With DFT (r2SCAN), we obtain for Nb3Si5As (space group C2, monoclinic) (on the lattice of Nb3Ge5As) a lowest optical-branch frequency at the BZ center (negative for an imaginary mode) of 130.9 cm⁻¹. Calculations on Cd2GeO4 (space group R-3, rhombohedral) with DFT (r2SCAN) yield a bulk modulus K of 40 GPa. Calculations on C16H22CdN4O8 (space group P-1, triclinic) with r2SCAN+rVV10 yield an elastic constant C11 of 40.9 GPa, an elastic constant C12 of 16.2 GPa, an elastic constant C13 of 8.4 GPa, an elastic constant C22 of 62.2 GPa, an elastic constant C23 of 22.1 GPa and an elastic constant C33 of 38.3 GPa. With DFT (r2SCAN), we obtain for NbCu3Se2S2 (space group Cmm2, orthorhombic) a principal EFG component Vzz at the Nb site of 0.76 ×10²¹ V/m², an EFG asymmetry (Nb) of 0.56, an abs(CQ) for Nb of 5.92 MHz, a highest NQR transition frequency for Nb of 0.961 MHz, a principal EFG component Vzz at the Se site of -7.17 ×10²¹ V/m² and an EFG asymmetry (Se) of 0.12.